[r2SCAN+rVV10] Ca₂YScTe₄ (space group P2/m): elastic constant C11 = 95.2 GPa, elastic constant C12 = 26.5 GPa, elastic constant C13 = 39.5 GPa, elastic constant C22 = 94.8 GPa, elastic constant C23 = 39.5 GPa, elastic constant C33 = 82.7 GPa
[PET-MAD-S 1.6 (machine-learned potential)] FrInTe₂ (space group P6₃/mmc) (remark: without LO-TO splitting): ω_max(Γ) = 152 cm-1
[r2SCAN+U] double perovskite La₂NiMnO₆ (space group P2₁/c), for T = 300 K: a-axis phonon thermal conductivity κ_ph = 4.5 W/(m K), b-axis lattice thermal conductivity = 4.0 W/(m K), lattice thermal conductivity κ_l in the c direction = 3.9 W/(m K)
[r2SCAN with HSE06 band edges] wolframite-type MgWO₄ (space group P2/c), magnesium interstitial (remark: further charges may be stable): zero-phonon line energy E_ZPL for capture of a hole by the defect with charge +1 = 3.91 eV, Franck–Condon relaxation energy on hole trapping by the +1 charge state = 0.48 eV, average vibrational quantum for hole capture by a center of charge +1 = 80 meV, lower bound on the Huang–Rhys factor S for hole capture in charge state +1 = 6.0, classical energy barrier for hole capture by multiphonon emission at charge +1 = 6.07 eV, luminescence band maximum for radiative capture of a hole by the defect with charge +1 = 3.43 eV
[MACE-MPA-0 (machine-learned potential)] Pd4Ag3Al (space group I4/mmm): lowest zone-center optical phonon frequency (negative if imaginary) = 81.68 cm-1
[r2SCAN+U] Ge₂MoO₆ (space group C2/c): onset of opposite-spin states below the top of the valence band = 1.65 eV, energy separation between the spin-up and spin-down conduction band minima = 0.99 eV
[r²SCAN] Sc6NiIr5 (space group Cmmm): D(E_F) = 0.31 per eV per atom
[r²SCAN] Cu2CdSiSe2Te2 (space group C2), -1% uniaxial strain along [001]: m_e* = 0.10 mₑ
[r²SCAN] Tl₃Al₂(PO₄)₃ (space group Pnma): Tl 6s orbital occupancy per atom = 1.8, normalized first moment of the occupied Tl 6s projected density of states about the VBM = -2.65 eV, Tl 6p orbital occupancy per atom = 0.5, normalized first moment of the occupied Tl 6p projected density of states about the VBM = -3.05 eV, Al 3p orbital occupancy per atom = 0.7, normalized first moment of the occupied Al 3p projected density of states about the VBM = -5.42 eV
[r²SCAN] LaMg₄Cu₂ (space group Cmmm): wavelength of the reflectance dip = 460 nm, dip reflectance = 55 %
[r²SCAN] telluropalladinite (Pd₉Te₄): D(E_F) = 0.36 per eV per atom
[r2SCAN+rVV10] C₁₆H₁₂ClN₃S (space group P1̄): magnitude of C_Q(Cl) = 67.9 MHz, highest nuclear quadrupole resonance frequency of chlorine = 34.1 MHz
[r2SCAN with HSE06 band edges] Ca₃Cu₂Zn₂As₄ (space group P3̄m1), substitutional vanadium on the zinc site, in the growth limit that most favours this defect: formation energy E_f of the defect with charge +1 for a Fermi level at the top of the valence band = 0.81 eV, formation energy E_f of the defect with charge 0 for a Fermi level at the top of the valence band = 0.61 eV, formation energy E_f of the defect with charge -1 for a Fermi level at the top of the valence band = 1.08 eV, formation energy E_f of the defect with charge -2 for a Fermi level at the top of the valence band = 1.88 eV
[r²SCAN] cubic pyrochlore Bi₂Ti₂O₇ (remark: has imaginary modes; without LO-TO splitting): ω_max(Γ) = 741 cm-1
[r2SCAN+U] Ac₂CuCoO₆ (space group C2/m): electron effective mass m_n* (density of states) = 0.59 mₑ, effective conduction band density of states (300 K) = 1.1e+19 cm^-3, ΔE to next CB (same spin) = 1.76 eV, separation between the spin-up and spin-down conduction band minima = 1.00 eV, m_h* = 0.52 mₑ, density of states effective mass of holes = 1.7 mₑ
[r2SCAN+rVV10] hexagonal YCu₅ (101̄0)/orthorhombic MgSiN₂ (120): shortest nearest-neighbor distance across the interface = 2.23 Å, dipole-induced potential shift at the interface = -0.39 eV
[r2SCAN+rVV10 shifted to the HSE06 gap] C16H12BrNO3 (space group P-1): energy at which direct absorption first reaches 1 per micrometre = 3.49 eV, calculated onset–gap separation (E_onset − E_gap) = 0.05 eV, energy at which direct absorption first reaches 10 per micrometre = 4.18 eV, direct absorption coefficient at 589 nm = 0.00 per μm, ideal solar cell efficiency for a 0.5 μm thick absorber with direct absorption only = 0.8 %
[HSE] K₃Mn₂Br₂F₅ (space group I4/mmm): maximum absolute local magnetic moment on Mn (atomic-sphere integration) = 4.20 Bohr magnetons
[GGA-PBEsol] TaNb₆Sb(201) (space group Pm3̄): E_surf = 2.48 J/m2
[r²SCAN] Mg₅Ga₃ (space group I4/mcm): bare intraband plasma frequency ħω_p = 5.34 eV, lowest volume plasmon energy E_p = 12.70 eV, −ε′/ε″ (633 nm) = 1.3, opaque-surface solar absorptance α_sol = 21 %, T_vis of a 10 nm film = 18 %, hyperbolic spectral bandwidth Δ(ħω) = 0.00 eV
[r2SCAN + spin-orbit coupling] elpasolite-type (NH₄)₂NaAlF₆, n-type carriers: peak τ-scaled power factor σS²/τ at 300 K = 3.1 ×10¹⁰ W/(m K² s), peak τ-scaled power factor σS²/τ at 600 K = 8.5 ×10¹⁰ W/(m K² s), peak τ-scaled power factor σS²/τ at 900 K = 16 ×10¹⁰ W/(m K² s)
[r2SCAN+rVV10 with HSE06 band edges] WS₂/ZrSe₃ van der Waals heterostructure (remark: this method failed a lab check: barrier for holes): barrier height for holes going from ZrSe₃ to WS₂ = 0.028 eV
[r2SCAN+rVV10] Ag₂HgGeTe₂Se₂(001) (space group Fmm2), half a layer of Ag termination above 2 Te: E_vac − E_F = 4.37 eV
[r²SCAN] Nb₂InC (space group R3̄m): C 2p orbital occupancy per atom = 3.1, centre of gravity of the occupied C 2p states with respect to the Fermi energy = -4.80 eV
[PET-OMat-S (machine-learned potential)] Ni₄Co₈PdPt₃ (space group P3m1): c44 = 70.32 GPa, highest zone-center phonon frequency of the computed cell = 288.2 cm-1, mixing energy relative to NiCo₂Pd and NiCo₂Pt in the P3m1 structure = -1.155 meV atom⁻¹, Poisson's ratio ν_H in the Hill approximation = 0.305, polycrystalline longitudinal sound velocity = 5.212 km/s, aggregate shear-wave velocity V_S = 2.761 km/s
[DSH] KIrTe₂ (space group P6₃/mmc): calculated band-gap energy = 1.52 eV
[GGA-PBEsol] Zr₄AsN₂S (space group P6̄m2): bulk modulus = 186 GPa
[r²SCAN] Pt₂PdGa (space group Fmmm): lightness (L*) = 84, a* value = -1, colour coordinate b* = 7, CIE 1976 a,b chroma = 7
[r2SCAN+rVV10] chalcopyrite AgGaSe₂: mass density = 5.69 g/cm3, energy relative to competing phases = -28 meV atom⁻¹, atomization energy per atom = 3.42 eV atom⁻¹; vs observed: density 5.84 g/cm³ (chalcopyrite, X-ray), cohesive energy 3.651 eV per atom (mass spectrometry)
[r²SCAN] MgTi4N2 (space group Cmcm), (130) surface: E_vac − E_F = 3.74 eV
[r²SCAN] Ba2SrMg6N6 (space group P-31m): m_e* = 0.52 mₑ
[HSE06 + spin-orbit coupling] Bi₂Ge₃Te₆ (space group R3̄m): intrinsic Seebeck coefficient at 300 K = 204 uV/K